Simulation summary

r2SCAN run on SrCaYRuO6 (space group P2_1) finished: net magnetic moment = 0.00 μB/formula unit